DFT results

r2SCAN meta-GGA predicts that tetragonal TiPt<sub>5</sub>P (space group P4/mmm) has an elastic modulus c<sub>11</sub> of 318 GPa, an elastic modulus c<sub>12</sub> of 230 GPa, an elastic modulus c<sub>13</sub> of 183 GPa, an elastic modulus c<sub>33</sub> of 335 GPa, an elastic modulus c<sub>44</sub> of 58.8 GPa and an elastic modulus c<sub>66</sub> of 122 GPa.
r2SCAN+rVV10 gives triclinic BaAuI<sub>6</sub> (space group P-1) a heat of formation of -0.7 eV/atom.
r2SCAN+rVV10 with HSE06 band edges gives P2/c GdTaO4(001) on Pmc21 AlGaN2(100) [wurtzite (11-20)] (remark: 4f levels left out) a valence-band offset (GdTaO<sub>4</sub> minus AlGaN<sub>2</sub>) of -1.15 eV and a conduction-band offset (GdTaO<sub>4</sub> minus AlGaN<sub>2</sub>) of 0.0667 eV.
r2SCAN+rVV10 with HSE06 band edges gives La<sub>2</sub>SiO<sub>5</sub>(010) covered by YNiSb(100) a valence-band offset (YNiSb minus La<sub>2</sub>SiO<sub>5</sub>) of 3.89 eV and a conduction-band offset (YNiSb minus La<sub>2</sub>SiO<sub>5</sub>) of -1.95 eV.
r2SCAN shifted to the HSE06 gap predicts that monoclinic K<sub>2</sub>ReO<sub>4</sub> (space group C2/m) has a calculated optical absorption onset relative to E<sub>g</sub> of 0.13 eV, a photon energy hν at the 10 per micron onset of direct absorption of 2.48 eV, an absorption coefficient at 589 nm from direct transitions of 0.00 per μm and a maximum theoretical PV efficiency for a 0.5-micrometer-thick absorber (direct absorption only) of 9.4 %.
r2SCAN+U gives triclinic MnSnF<sub>4</sub>(0 0 1) (space group P-1) (top layer Sn, then 2 F, from the bulk band edges) a valence band maximum below the vacuum level of 5.8 eV.
r2SCAN meta-GGA predicts that the 119Sn Mössbauer spectrum of Zr3Sn2 (space group P4/mbm) has a tin isomer shift referenced to SnO<sub>2</sub> or CaSnO<sub>3</sub> of 1.71 mm/s, a Mössbauer quadrupole splitting of tin of -0.82 mm/s, a tin electric field gradient (V<sub>zz</sub>) of 9.16 ×10²¹ V/m² and an electric field gradient asymmetry η at the tin nucleus of 0.70.
r2SCAN meta-GGA predicts that Zr3Pd4 (space group R-3) has a rate of change of the top mode's frequency with pressure of 3.0 cm-1/GPa, a Grüneisen parameter of the highest-frequency mode of 2.38, a lowest Grüneisen parameter among modes from 50 cm-1 upward of 1.3 and a bulk modulus of elasticity of 156 GPa.